Computed values

| crystal | space group | case | functional | result |
|---|---|---|---|---|
| Co₃VSe₂S₂ | Cmm2, No. 35 | - | DFT-r2SCAN | bulk modulus B0 41 GPa |
| AgSnGaF₆ | P312, No. 149 | (112̄0) in-plane biaxial strain of -1% | HSE06+BSE | electron–hole binding energy of the lowest direct excitonic state 1.661 eV |